Simulation summary

With r²SCAN, we obtain for monoclinic AuGeSiP3 (Cm) (remark: without LO-TO splitting) a highest optical phonon frequency at Γ of 490 cm^-1.